Calculated properties

When BeP2 (P41212) is calculated with HSE06, the calculated E_g (direct) is 2.18 eV and the calculated SOC-corrected band gap is 2.10 eV.
We ran HSE06 on Mg3WN4 (Pmn21) and found that its calculated E_g (direct) is 5.02 eV, its ρ is 5.07 g/cm³ and its energy relative to the most stable decomposition products is -106 meV atom⁻¹.